Computed values

Mg2Au3Ag4 (C2/m); EAM (force field); incompressibility 97 GPa
ordered TiGe0.5Si1.5 (No. 59); r2SCAN meta-GGA; incompressibility 130 GPa
Al2Pt9Sc (No. 123); r2SCAN meta-GGA; incompressibility 238 GPa
Bi3O5 (No. 12); r2SCAN meta-GGA; incompressibility 63 GPa
Pt6B (No. 70); r2SCAN meta-GGA; incompressibility 248 GPa
Al6Pb4O13 (No. 217); r2SCAN meta-GGA; incompressibility 95 GPa
ZnBaOSe (No. 156); r2SCAN meta-GGA; incompressibility 57 GPa
Ba2TeS (R-3m); r2SCAN+rVV10; incompressibility 38 GPa
ZnCoRuHf (No. 216); HSEsol; incompressibility 199 GPa
Mn3TeO8 (No. 36); r2SCAN+U; incompressibility 122 GPa
Zn9Ag2Hf (No. 166); r2SCAN meta-GGA; incompressibility 104 GPa
Mo2GaCuO8 (No. 15); r2SCAN meta-GGA; incompressibility 166 GPa